PBEsol gives Mg3Cd3La8Ge2 in I4/mmm a cell volume V of 902.4 Å³, a number of formula units Z of 2 and a volume per atom of 28.20 Å³.